Calculated properties

formula	symmetry	method	remark	300 K thermoelectric power (TEP) without doping [uV/K]	600 K thermoelectric power (TEP) without doping [uV/K]	900 K thermoelectric power (TEP) without doping [uV/K]
ordered Ba0.5Sr1.5Ge	Pmc2_1	HSE06 + spin-orbit coupling	-	-201	-185	-197
YRhTe	F-43m	r²SCAN + spin-orbit coupling	The undoped crystal's own electrons and holes change the coefficient by 10 μV/K or more up to 10¹⁹ per cm³ at 900 K, and the second set's often at heavier doping and lower temperature too. Those values hang on the gap, and on giving electrons and holes the same relaxation time. r2SCAN usually makes a gap too narrow. HSE06 gives these bands a gap of 0.79 eV	73	89	52